DFT results

Crystal; Symmetry; Case; Functional; Remark; Result
Ni2TbB2; C2/c; -; DFT (r2SCAN); -; "interband ε2 (3 eV) 11; interband ε2 (5 eV) 6.6"
Ga3FeSc3Ge2; P-62m; -; DFT (r2SCAN); -; resistivity times mean free path along worst axis 105 ×10⁻¹⁶ Ω m²
orthorhombic Sb2S3(100) covered by bcc Mo(111); -; -; r2SCAN+rVV10; -; "shortest distance across 2.32 Å; interface dipole -1.05 eV"
Cu4PtCo (10-10); P-3m1; film thickness 9.0 Å; WC; -; calculated band gap 0.00 eV
LaMgAu4Zn2; R-3m; -; DFT (r2SCAN); -; states at the Fermi level 0.40 per eV per atom
FeMn2Sr3O9; P3m1; -; DFT (PBEsol); -; energy of formation -2.21 eV/atom
ZnRuNi2; P4/mmm; -; DFT (r2SCAN); -; "states at the Fermi level per eV per atom of its element (Ni 3d) 0.60; states at the Fermi level per eV per atom of its element (Ru 4d) 1.24; states at the Fermi level per eV per atom of its element (Zn 3d) 0.008"
Hf2TiS6; P-31m; sheet, 2-layer; r2SCAN+rVV10; -; surface ionization energy 6.52 eV
GaCoV4C2; P-6m2; -; DFT (r2SCAN); -; "quadrupole coupling size (Ga) 51.4 MHz; highest NQR line (Ga) 25.7 MHz; field gradient Vzz (C) 0.10 ×10²¹ V/m²; field gradient's asymmetry (C) 0.20"
SrAlSiP3; P21; -; PET-OMAD-S (machine-learned potential); -; volume 23.1 Å³/atom
Na2Te; Fm-3m; holes; r2SCAN with spin–orbit coupling; -; "Seebeck coefficient at 600 K (doping 1e+18 per cm³) 734 μV/K; Seebeck coefficient at 600 K (doping 1e+19 per cm³) 536 μV/K; Seebeck coefficient at 600 K (doping 1e+20 per cm³) 340 μV/K; Seebeck coefficient at 600 K (doping 1e+21 per cm³) 161 μV/K"
Ag3Rh2Mg4; P-3m1; -; DFT (r2SCAN); -; calculated band gap 0.00 eV
low quartz (silicon dioxide); -; Al_Si–Hf_Si; PBE0; -; transition level above valence band (0/-1) 2.01 eV
cadmium phosphite (CdHPO3); R-3; for T = 600 K; DFT (r2SCAN); -; "lattice thermal conductivity within one 100 nm grain (a) 1.1 W/(m K); lattice thermal conductivity within one 100 nm grain (b) 1.1 W/(m K); lattice thermal conductivity within one 100 nm grain (c) 1.2 W/(m K)"
Sr1.5Ba0.5SiO4; Pnma; random alloy; DFT (r2SCAN); The cell didn't keep the structure that is given, since the atoms of one kind of site moved 0.33 Å together, so its values are those of a distorted form; "mixing energy 6.5 meV/atom; interaction parameter 0.122 eV per shared site; density 4.77 g/cm³; volume above Vegard's law 0.9 %"
Pb2Cs2I5Br; Amm2; -; r2SCAN+rVV10; -; "band centre from the valence band top (filled shells, I 5p) -1.72 eV; electrons per atom (filled shells, Br 4p) 5.5; band centre from the valence band top (filled shells, Br 4p) -2.30 eV"